Computed values

DFT-r2SCAN predicts that ζ′-Au₅Sn (+1.5% shear strain between [0001] and [1-100]) has a mean nearest-neighbour (NN) spacing of 2.924 angstrom, a shortest center-to-vertex distance in the Sn coordination polyhedron of 2.954 angstrom and a maximum distance from Sn to its first-shell neighbors of 2.991 angstrom.
DFT-r2SCAN predicts that ordered Zr₀.₂₅Ti₀.₇₅Si (Cm) (+2% uniaxial strain along [100], other dimensions held) has a mean nearest-neighbour (NN) spacing of 2.503 angstrom, a shortest center-to-vertex distance in the Zr coordination polyhedron of 2.627 angstrom and a maximum distance from Zr to its first-shell neighbors of 2.892 angstrom.
DFT-r2SCAN predicts that PdAuO₂ (R3̄m) (on the lattice of PdGaO2) has a mean nearest-neighbour (NN) spacing of 1.898 angstrom and a mean bond length between the Au site and its 6 nearest neighbours of 2.071 angstrom.
DFT-r2SCAN gives the (001) surface of Cu4MnSe4 (I-42m) (22.2 Å film) a mean nearest-neighbour (NN) spacing of 2.394 angstrom, a geometric slab thickness excluding atomic radii of 21.83 angstrom and a separation of the closest pair of atoms of 2.276 angstrom.
DFT-r2SCAN predicts that Zr₃SiO₈ (I4̄2m) (on the lattice of Zr3GeO8) has a mean nearest-neighbour (NN) spacing of 1.898 angstrom and a mean bond length between the Si site and its 4 nearest neighbours of 1.669 angstrom.
DFT-r2SCAN gives La₄As₂SSe₂ (C2/m) (+2% uniaxial strain along [010], other dimensions held) a mean nearest-neighbour (NN) spacing of 2.968 angstrom, a shortest center-to-vertex distance in the S coordination polyhedron of 2.866 angstrom and a maximum distance from S to its first-shell neighbors of 2.866 angstrom.
DFT-r2SCAN gives YCo₂Si₂ (I4/mmm) (on the lattice of CaCo2Si2) a mean nearest-neighbour (NN) spacing of 2.417 angstrom and a mean bond length between the Y site and its 16 nearest neighbours of 3.080 angstrom.
DFT-r2SCAN gives Nb4ZnGeC2 (P-6m2) (on the lattice of Nb4AlGeC2) a mean nearest-neighbour (NN) spacing of 2.336 angstrom and a mean bond length between the Zn site and its 12 nearest neighbours of 3.024 angstrom.